- I41/amd Sn(101) on I4/mmm MoSi2(001), fit 4: r2SCAN+rVV10 work of separation per unit area 1.62 J/m², shortest nearest-neighbour distance across the interface 2.62 Å, interfacial contact potential -0.140 eV